Computed values

We ran r2SCAN+rVV10 on Sb2TeSe2 (R3m) and found that its net moment is 0.00 μB/atom.

We ran HSEsol on CoPt₃Cu₄ (C2/m, No. 12) and found that its net moment is 0.30 μB/atom.